Simulation summary

Ce2ONSe (P3m1, no. 156)
functional: r2SCAN
unscreened plasma energy of the conduction electrons: 0.50 eV
minimum Drude plasma frequency over polarization directions: 0.21 eV
lowest plasmon energy ħω_pl: 13.13 eV
solar absorptance at zero transmittance: 73 %
visible light transmittance of a 10 nm film: 51 %
hyperbolic spectral bandwidth Δ(ħω): 0.00 eV

LaAgAu2 (Fm-3m, no. 225)
functional: r2SCAN
unscreened plasma energy of the conduction electrons: 4.83 eV
lowest plasmon energy ħω_pl: 11.37 eV
Q_LSP (−ε′/ε″) at 633 nm: 0.41
solar absorptance at zero transmittance: 37 %
visible light transmittance of a 10 nm film: 33 %
interband ε_2 averaged over 800–2500 nm: 33

ScMg4Ga5 (P4/mmm, no. 123)
functional: r2SCAN
unscreened plasma energy of the conduction electrons: 6.98 eV
minimum Drude plasma frequency over polarization directions: 6.02 eV
lowest plasmon energy ħω_pl: 13.57 eV
Q_LSP (−ε′/ε″) at 633 nm: 1.2
solar absorptance at zero transmittance: 21 %
visible light transmittance of a 10 nm film: 22 %

Sr2Pd4AuBi3 (P-4m2, no. 115)
functional: r2SCAN+rVV10
unscreened plasma energy of the conduction electrons: 4.17 eV
minimum Drude plasma frequency over polarization directions: 2.83 eV
lowest plasmon energy ħω_pl: 10.89 eV
Q_LSP (−ε′/ε″) at 633 nm: 0.25
solar absorptance at zero transmittance: 43 %
visible light transmittance of a 10 nm film: 39 %

Y2Pd4GaGe3 (P-4m2, no. 115)
functional: r2SCAN
unscreened plasma energy of the conduction electrons: 4.87 eV
minimum Drude plasma frequency over polarization directions: 3.95 eV
lowest plasmon energy ħω_pl: 14.76 eV
Q_LSP (−ε′/ε″) at 633 nm: 0.48
solar absorptance at zero transmittance: 38 %
visible light transmittance of a 10 nm film: 38 %

IrAuIn4 (P4/mmm, no. 123)
functional: r2SCAN
unscreened plasma energy of the conduction electrons: 6.77 eV
minimum Drude plasma frequency over polarization directions: 6.55 eV
lowest plasmon energy ħω_pl: 12.65 eV
Q_LSP (−ε′/ε″) at 633 nm: 0.90
solar absorptance at zero transmittance: 30 %
visible light transmittance of a 10 nm film: 43 %

NbV2Ir (P4_2/mmc, no. 131)
functional: r2SCAN
unscreened plasma energy of the conduction electrons: 3.94 eV
minimum Drude plasma frequency over polarization directions: 3.84 eV
lowest plasmon energy ħω_pl: 16.56 eV
Q_LSP (−ε′/ε″) at 633 nm: 0.12
solar absorptance at zero transmittance: 34 %
visible light transmittance of a 10 nm film: 11 %

CaNiSn (Pnma, no. 62)
functional: r2SCAN
unscreened plasma energy of the conduction electrons: 3.72 eV
minimum Drude plasma frequency over polarization directions: 3.11 eV
lowest plasmon energy ħω_pl: 12.99 eV
solar absorptance at zero transmittance: 44 %
visible light transmittance of a 10 nm film: 34 %
hyperbolic spectral bandwidth Δ(ħω): 0.00 eV

MgRh2PtB (P4/mmm, no. 123)
functional: r2SCAN
unscreened plasma energy of the conduction electrons: 3.98 eV
minimum Drude plasma frequency over polarization directions: 3.56 eV
lowest plasmon energy ħω_pl: 15.86 eV
Q_LSP (−ε′/ε″) at 633 nm: 0.02
solar absorptance at zero transmittance: 42 %
visible light transmittance of a 10 nm film: 16 %

La2ZnAl3 (Fmmm, no. 69)
functional: r2SCAN
unscreened plasma energy of the conduction electrons: 3.12 eV
minimum Drude plasma frequency over polarization directions: 3.03 eV
lowest plasmon energy ħω_pl: 12.68 eV
solar absorptance at zero transmittance: 46 %
visible light transmittance of a 10 nm film: 26 %
hyperbolic spectral bandwidth Δ(ħω): 0.00 eV

Mg4Sn5 (I4/mmm)
functional: r2SCAN
unscreened plasma energy of the conduction electrons: 6.78 eV
minimum Drude plasma frequency over polarization directions: 6.11 eV
lowest plasmon energy ħω_pl: 12.99 eV
Q_LSP (−ε′/ε″) at 633 nm: 1.1
solar absorptance at zero transmittance: 17 %
visible light transmittance of a 10 nm film: 12 %

La3Tl2Sn5 (Cmmm, no. 65)
functional: r2SCAN
unscreened plasma energy of the conduction electrons: 3.98 eV
minimum Drude plasma frequency over polarization directions: 3.09 eV
lowest plasmon energy ħω_pl: 12.31 eV
Q_LSP (−ε′/ε″) at 633 nm: 0.42
solar absorptance at zero transmittance: 35 %
visible light transmittance of a 10 nm film: 23 %

Cu2Au8In (C2/m, no. 12)
functional: r2SCAN
unscreened plasma energy of the conduction electrons: 7.44 eV
minimum Drude plasma frequency over polarization directions: 7.23 eV
Q_LSP (−ε′/ε″) at 633 nm: 1.9
solar absorptance at zero transmittance: 22 %
visible light transmittance of a 10 nm film: 45 %
hyperbolic spectral bandwidth Δ(ħω): 0.00 eV

PdAuZn (Cm, no. 8)
functional: r2SCAN
unscreened plasma energy of the conduction electrons: 6.54 eV
minimum Drude plasma frequency over polarization directions: 4.62 eV
Q_LSP (−ε′/ε″) at 633 nm: 0.44
solar absorptance at zero transmittance: 33 %
visible light transmittance of a 10 nm film: 30 %
hyperbolic spectral bandwidth Δ(ħω): 0.00 eV

TaNi2Rh (Amm2, no. 38)
functional: r2SCAN
unscreened plasma energy of the conduction electrons: 2.07 eV
lowest plasmon energy ħω_pl: 15.44 eV
solar absorptance at zero transmittance: 40 %
visible light transmittance of a 10 nm film: 11 %
hyperbolic spectral bandwidth Δ(ħω): 0.00 eV
interband ε_2 averaged over 800–2500 nm: 39

Ca2ZnAl (P4/mmm)
functional: r2SCAN
unscreened plasma energy of the conduction electrons: 5.41 eV
minimum Drude plasma frequency over polarization directions: 4.75 eV
lowest plasmon energy ħω_pl: 11.74 eV
Q_LSP (−ε′/ε″) at 633 nm: 0.01
solar absorptance at zero transmittance: 34 %
visible light transmittance of a 10 nm film: 29 %

Sc5ZnAl4 (P4/mmm)
functional: r2SCAN
unscreened plasma energy of the conduction electrons: 3.24 eV
minimum Drude plasma frequency over polarization directions: 2.26 eV
lowest plasmon energy ħω_pl: 14.29 eV
Q_LSP (−ε′/ε″) at 633 nm: 0.03
solar absorptance at zero transmittance: 44 %
visible light transmittance of a 10 nm film: 19 %

Sn3P4 (C2/m, no. 12)
functional: r2SCAN
unscreened plasma energy of the conduction electrons: 4.77 eV
minimum Drude plasma frequency over polarization directions: 1.99 eV
lowest plasmon energy ħω_pl: 16.37 eV
solar absorptance at zero transmittance: 47 %
visible light transmittance of a 10 nm film: 23 %
hyperbolic spectral bandwidth Δ(ħω): 0.47 eV

MgGa5Al (P4/mmm, no. 123)
functional: r2SCAN
unscreened plasma energy of the conduction electrons: 8.64 eV
minimum Drude plasma frequency over polarization directions: 8.46 eV
lowest plasmon energy ħω_pl: 13.87 eV
Q_LSP (−ε′/ε″) at 633 nm: 1.1
solar absorptance at zero transmittance: 17 %
visible light transmittance of a 10 nm film: 8 %

YIr3Si2 (P6/mmm, no. 191)
functional: r2SCAN
unscreened plasma energy of the conduction electrons: 5.53 eV
minimum Drude plasma frequency over polarization directions: 3.44 eV
lowest plasmon energy ħω_pl: 19.29 eV
solar absorptance at zero transmittance: 40 %
visible light transmittance of a 10 nm film: 24 %
hyperbolic spectral bandwidth Δ(ħω): 0.05 eV

YNi4Zn (F-43m, no. 216)
functional: r2SCAN
unscreened plasma energy of the conduction electrons: 3.78 eV
lowest plasmon energy ħω_pl: 10.06 eV
Q_LSP (−ε′/ε″) at 633 nm: 0.67
solar absorptance at zero transmittance: 37 %
visible light transmittance of a 10 nm film: 29 %
interband ε_2 averaged over 800–2500 nm: 54

LuAuIn (P-62m, no. 189)
functional: r2SCAN
unscreened plasma energy of the conduction electrons: 3.73 eV
minimum Drude plasma frequency over polarization directions: 1.99 eV
lowest plasmon energy ħω_pl: 12.82 eV
Q_LSP (−ε′/ε″) at 633 nm: 0.18
solar absorptance at zero transmittance: 41 %
visible light transmittance of a 10 nm film: 23 %

CaIn3 (I4/mmm, no. 139)
functional: r2SCAN
unscreened plasma energy of the conduction electrons: 7.00 eV
minimum Drude plasma frequency over polarization directions: 6.62 eV
lowest plasmon energy ħω_pl: 11.26 eV
Q_LSP (−ε′/ε″) at 633 nm: 1.3
solar absorptance at zero transmittance: 21 %
visible light transmittance of a 10 nm film: 21 %

Pd7AgGe2 (I4/mmm)
functional: r2SCAN
unscreened plasma energy of the conduction electrons: 4.61 eV
minimum Drude plasma frequency over polarization directions: 4.44 eV
Q_LSP (−ε′/ε″) at 633 nm: 0.50
solar absorptance at zero transmittance: 37 %
visible light transmittance of a 10 nm film: 30 %
hyperbolic spectral bandwidth Δ(ħω): 0.00 eV

Li2IrSi3 (P6_3/mmc, no. 194)
functional: r2SCAN
unscreened plasma energy of the conduction electrons: 4.24 eV
minimum Drude plasma frequency over polarization directions: 3.93 eV
lowest plasmon energy ħω_pl: 1.41 eV
width of the transparent region above the plasmon frequency: 0.00 eV
solar absorptance at zero transmittance: 53 %
visible light transmittance of a 10 nm film: 25 %

SrPd4Ge (C2/m)
functional: r2SCAN
unscreened plasma energy of the conduction electrons: 3.28 eV
minimum Drude plasma frequency over polarization directions: 2.90 eV
Q_LSP (−ε′/ε″) at 633 nm: 0.29
solar absorptance at zero transmittance: 41 %
visible light transmittance of a 10 nm film: 33 %
hyperbolic spectral bandwidth Δ(ħω): 0.00 eV

La3P2Te (Immm, no. 71)
functional: r2SCAN+rVV10
unscreened plasma energy of the conduction electrons: 3.60 eV
minimum Drude plasma frequency over polarization directions: 3.50 eV
lowest plasmon energy ħω_pl: 1.18 eV
width of the transparent region above the plasmon frequency: 0.58 eV
solar absorptance at zero transmittance: 65 %
visible light transmittance of a 10 nm film: 52 %

Ti3Mo2Ir (Cmmm, no. 65)
functional: r2SCAN
unscreened plasma energy of the conduction electrons: 6.24 eV
minimum Drude plasma frequency over polarization directions: 5.60 eV
lowest plasmon energy ħω_pl: 11.30 eV
Q_LSP (−ε′/ε″) at 633 nm: 0.03
solar absorptance at zero transmittance: 36 %
visible light transmittance of a 10 nm film: 17 %

Ca2Mg4Zn3 (C2/m, no. 12)
functional: r2SCAN
unscreened plasma energy of the conduction electrons: 4.33 eV
minimum Drude plasma frequency over polarization directions: 2.88 eV
lowest plasmon energy ħω_pl: 10.94 eV
Q_LSP (−ε′/ε″) at 633 nm: 1.1
solar absorptance at zero transmittance: 25 %
visible light transmittance of a 10 nm film: 24 %

SrAu4 (I4/mmm, no. 139)
functional: r2SCAN
unscreened plasma energy of the conduction electrons: 5.17 eV
minimum Drude plasma frequency over polarization directions: 5.08 eV
Q_LSP (−ε′/ε″) at 633 nm: 0.15
solar absorptance at zero transmittance: 38 %
visible light transmittance of a 10 nm film: 29 %
hyperbolic spectral bandwidth Δ(ħω): 0.00 eV

HfMn2 (P6_3/mmc, no. 194)
functional: r2SCAN
unscreened plasma energy of the conduction electrons: 1.98 eV
lowest plasmon energy ħω_pl: 7.92 eV
Q_LSP (−ε′/ε″) at 633 nm: 0.02
solar absorptance at zero transmittance: 42 %
visible light transmittance of a 10 nm film: 20 %
interband ε_2 averaged over 800–2500 nm: 39

Cr2MnFeN (P4/mmm, no. 123)
functional: r2SCAN
unscreened plasma energy of the conduction electrons: 4.18 eV
lowest plasmon energy ħω_pl: 12.87 eV
solar absorptance at zero transmittance: 47 %
visible light transmittance of a 10 nm film: 20 %
hyperbolic spectral bandwidth Δ(ħω): 0.00 eV
interband ε_2 averaged over 800–2500 nm: 18